Compound; Symmetry; Case; Functional; Remark; Result
Rb2HfI4Br2; I4/mmm; -; r²SCAN+rVV10; -; "average Bader charge of Rb 0.86 e; average Bader charge of Hf 2.18 e; average Bader charge of I -0.64 e; average Bader charge of Br -0.67 e"
Co2TeSe3; C2/m; -; r²SCAN+rVV10; -; "N_3d(E_F) of Co in states/(eV·Co atom) 0.61; N_5s(E_F) of Te in states/(eV·Te atom) 0.016; N_5p(E_F) of Te in states/(eV·Te atom) 0.39; N_4p(E_F) of Se in states/(eV·Se atom) 0.39"
Ba3GeS5; #62; -; r²SCAN+rVV10; -; "root-mean-square displacement of Ba along one axis at 298 K 0.111 Å; root-mean-square displacement of Ge along one axis at 298 K 0.091 Å; root-mean-square displacement of S along one axis at 298 K 0.117 Å"
(010) IrP3O9 surface; #2; terminated by a half layer of O, with a half layer of Ir, a half layer of O and O beneath; r2SCAN; -; vertical relaxation of surface oxygen (negative towards the centre of the slab) -0.02 Å
NaTl2CeI6; R3; -; r²SCAN+U; -; "magnitude of m_s(Ce) with SOC 1.02 μ_B; total m_s (with SOC) 0.99 μB per formula unit"
CuCoNiO4; #74; neutral Co vacancy defect, 28-atom cell; r²SCAN+rVV10; doubtful; total spin moment per cell 3 μ_B
CaSbN; #11; -; HSE06; -; frequency of the lowest Γ-point optical mode (negative values denote imaginary frequencies) 84.20 1/cm
LiPrO2; P21/c; N on O's site, site 4e at 0.41 0.24 0.98, in the growth that favours it most; r²SCAN with HSE06 band edges; -; "E_form at the VBM (q = +3) -1.48 eV; E_form at the VBM (q = 0) 1.73 eV; E_form at the VBM (q = -1) 3.74 eV"
phosphenic fluoride; #19; conduction-band electrons; r²SCAN+SOC; -; "thermopower S with 1e+18 carriers/cm³ at 900 K -569 μV/K; thermopower S with 1e+19 carriers/cm³ at 900 K -372 μV/K; thermopower S with 1e+20 carriers/cm³ at 900 K -185 μV/K"
MoCrGa; #107; -; r2SCAN; -; (ρλ)_max (worst transport axis) 52.2 ×10⁻¹⁶ Ω m²
Hf9W4Co; P63/mmc; -; r2SCAN; -; E_form -0.1 eV atom⁻¹
NaTl3Fe2Cl8; C2; -; r²SCAN+U+rVV10; -; V/N 28 A^3/atom
CaYPdGa; F-43m; -; r2SCAN; -; "4p-projected electron count per Ga site in the occupied bands 2.7; centroid of the occupied Ga 4p PDOS (E_F = 0) -1.62 eV"
h-BN; P63/mmc; interstitial Zn; DD-RSH-CAM; -; PL FWHM (300 K, electron capture, initial charge +2) 0.71 eV
Cs2LiAgThO4; Cm; -; r²SCAN+D4; -; V/N 19 A^3/atom
NaTiF5; #15; -; r2SCAN; -; "V_zz(Na) -1.00 ×10²¹ V/m²; (V_xx − V_yy)/V_zz at the Na site 0.89; Na NQCC (absolute value) 2.50 MHz; highest ν_NQR(Na) 1.41 MHz; V_zz(Ti) 9.02 ×10²¹ V/m²; (V_xx − V_yy)/V_zz at the Ti site 0.28"